Computed values

[r²SCAN+U with 0 eV on Cr] Ca2CrO4 [Pna21], u: Cr 0: O₂ evolution overvoltage = 1.16 V, Gibbs free energy change for converting adsorbed OH to adsorbed O = 1.30 eV, ΔG_OH* = -0.45 eV